| Formula | Symmetry | Functional | Real part of the dielectric function at 633 nm | Imaginary dielectric function ε_2(633 nm) |
|---|---|---|---|---|
| Sr2Pd2In3 | C2/m | r2SCAN | -5.9 | 14 |
| ScMg4Pd15 | P4/mmm | r2SCAN | -0.69 | 18 |
| Sc2TaRh5B2 | P4/mbm | r2SCAN | 10 | 18 |
| PtAuIn2 | P-3m1 | r2SCAN | -11 | 11 |
| Y2Mg3Zn3 | R3m | r2SCAN | 3.2 | 15 |
| ZrInBi | P4/nmm | r2SCAN+rVV10 | -1.9 | 34 |
| Y5Rh2Au2 | Cmce | r2SCAN | -3.3 | 18 |
| Ru5Rh3 | Pmm2 | r2SCAN | -11 | 50 |
| CaYbAsCl | R3m | r2SCAN+rVV10 | 6.4 | 1.9 |
| YbZnSn | P6_3mc | r2SCAN | 23 | 16 |
| BaIrAl9 | P6_3/mmc | r2SCAN | -3.0 | 31 |
| Y2ScAlN | P4/mmm | r2SCAN | 11 | 25 |
| Ca2Ni4GeP3 | P-4m2 | r2SCAN | -4.1 | 11 |
| C14 ScRu2 | - | r2SCAN | -11 | 36 |
| Ca4Pd2N | I4/mmm | r2SCAN | -2.1 | 21 |
| CuInGa3 | P21/m | r2SCAN | -38 | 30 |